DFT results

compound  method  work of separation [J/m²]  minimum atom–atom distance between film and substrate [Å]  work function difference (TiRe minus CuAl$_{2}$) [eV]
CsCl-type TiRe(110)/tetragonal copper dialuminide (110) interface  r²SCAN+rVV10  4.17  2.57  0.30